Computed values

## rhombohedral ZnSiN2 (zinc silicon nitride) (space group R-3m)
DFT (r2SCAN) results
minimum optical phonon frequency ω_min at the Γ point (imaginary modes negative): 104.3 cm-1
Tr(κL)/3 at 300 K: 13.78 W/mK
phonon thermal conductivity perpendicular to the c-axis at 300 K: 17.35 W/mK
average lattice thermal conductivity of the isotopically pure crystal at 300 K: 14.13 W/mK

## trigonal PuNa2Cs3Br9 (space group P-3m1)
hybrid DFT (HSE06) results
calculated Eg: 0.96 eV

## tetragonal Cu2SrBaSe2F2 (space group P4mm)
DFT (r2SCAN) results
frequency of the strongest IR mode: 284 cm-1
IR intensity of the most intense mode: 610 km/mol
sum of IR intensities: 1827 km/mol
largest ωLO among the polar modes: 368 cm-1

## tetragonal TlTh2 (space group I4/mcm), (312) slab
DFT (PBEsol) results
surface formation energy: 1.18 J m-2

## Pm-3m YPt3(100) on I4/mmm Bi2O2Se(101)
r2SCAN+rVV10 results
minimum atom–atom distance between film and substrate: 2.49 Å

## orthorhombic Co2Hf2Si (space group Cmmm)
DFT (r2SCAN) results
average QTAIM atomic volume of Hf: 14.1 Å^3
average QTAIM atomic volume of Co: 15.1 Å^3
average QTAIM atomic volume of Si: 19.6 Å^3

## tetragonal In3AuSb2Te2 (space group P-4m2)
DFT (r2SCAN) results
incompressibility: 45 GPa

## tetragonal Al3CuP2Se2 (space group P-4m2), Al 2p core level, reference: aluminium, in space group 225
DFT (r2SCAN) results
core-level binding energy referenced to the VBM: 73.71 eV
BE shift: 1.01 eV
initial-state core-level shift: 0.20 eV
screening contribution to ΔEB: 0.81 eV

## monoclinic AlZn2Au8 (space group C2/m)
DFT (r2SCAN) results
magnitude of CQ(Al): 7.65 MHz
highest-frequency Al NQR line: 2.08 MHz

## orthorhombic Ga6P4SbAs (space group C222)
PBEsol+D3(BJ) results
hole effective mass mh* harmonically averaged over directions: 0.146 m0

## monoclinic SnNi5 (space group C2/m)
DFT (r2SCAN) results
remark: the magnetic order is undecided
net magnetization: 0.29 μB per atom

## monoclinic TiZrS4 (space group P2/m)
r2SCAN+rVV10 shifted to the HSE06 gap results
calculated blueshift of the absorption onset from the bandgap: 0.33 eV
lowest photon energy with direct absorption coefficient α_dir ≥ 10 μm⁻¹: 1.83 eV
direct contribution to the absorption coefficient at 589 nm: 21 per μm
η_max of an ideal 0.5 μm thick solar cell (direct transitions only): 22.1 %

## Ca2AlRhO5 (space group Cmc21)
DFT (r2SCAN) results
atomic volume: 11.4 Å³ per atom

## Al(110) [Fm-3m] with a Fe3Al(110) [Fm-3m] overlayer
r2SCAN+rVV10 results
work of separation per unit area: 3.20 J m-2
minimum atom–atom distance between film and substrate: 2.45 Å
contact potential difference Φ(Fe3Al) − Φ(Al): 0.688 eV

## tetragonal ZnAgHf (space group P4/nmm)
hybrid DFT (HSE06) results
remark: doubtful: it includes the strain energy of another functional's geometry
formation energy: -0.10 eV atom⁻¹

## cubic Ga4As3P (space group P-43m), vanadium on the gallium site, in the growth that favours it most
r2SCAN with HSE06 band edges results
defect formation energy ΔHD,q (q = +2, EF = EV): 2.50 eV
defect formation energy ΔHD,q (q = +1, EF = EV): 1.95 eV
defect formation energy ΔHD,q (q = 0, EF = EV): 1.69 eV
defect formation energy ΔHD,q (q = -1, EF = EV): 2.96 eV
defect formation energy ΔHD,q (q = -2, EF = EV): 5.09 eV